Simulation summary

Q: What does r2SCAN give for a neutral vacancy on the germanium sublattice in Ge2 Ir1 Y1 [Immm] (under Ge-rich conditions, 4i site with fractional coordinates 0, 0, 0.42)?
A: The ΔEf is 2.37 eV.

Task: estimate the PET-OMat-S (machine-learned potential) result for a neutral C interstitial in Zr4InC2S [P-6m2] (32-atom cell, from the pure elements).
Answer: ΔEf 1.92 eV